First-principles data

formula & space group & theory & result \\
\hline
Zr5Ru4Au & P4/mmm & DFT (r2SCAN) & resistivity times mean free path along worst axis 39.4 ×10⁻¹⁶ Ω m² \\
V2FeNi5 & #55 & DFT (r2SCAN) & resistivity times mean free path along worst axis 24.2 ×10⁻¹⁶ Ω m²; spin polarisation of current -5 % \\
CuMnSn2Te5 & #36 & r2SCAN+rVV10 & resistivity times mean free path along worst axis 55.4 ×10⁻¹⁶ Ω m²; spin polarisation of current 39 % \\
MnCo & #166 & DFT (r2SCAN) & resistivity times mean free path along worst axis 42.9 ×10⁻¹⁶ Ω m² \\
Sr2Pt3AuSn4 & #115 & DFT (r2SCAN) & resistivity times mean free path along worst axis 41.6 ×10⁻¹⁶ Ω m² \\
Ti5MoIr6 & #71 & DFT (r2SCAN) & resistivity times mean free path along worst axis 30.4 ×10⁻¹⁶ Ω m² \\
BaAu4In2Ga & #166 & DFT (r2SCAN) & resistivity times mean free path along worst axis 60.1 ×10⁻¹⁶ Ω m² \\
FeCo7 & #69 & DFT (r2SCAN) & resistivity times mean free path along worst axis 8.79 ×10⁻¹⁶ Ω m²; spin polarisation of current 62 % \\
Sc2MgRh5Si2 & #127 & DFT (r2SCAN) & resistivity times mean free path along worst axis 86.7 ×10⁻¹⁶ Ω m² \\
AuHf4N2S & #187 & DFT (r2SCAN) & resistivity times mean free path along worst axis 36.7 ×10⁻¹⁶ Ω m² \\
Ba2In2Sb3 & C2/m & r2SCAN+rVV10 & resistivity times mean free path along worst axis 331 ×10⁻¹⁶ Ω m² \\
MnRu4Al3 & #47 & DFT (r2SCAN) & resistivity times mean free path along worst axis 14.8 ×10⁻¹⁶ Ω m²; spin polarisation of current -26 % \\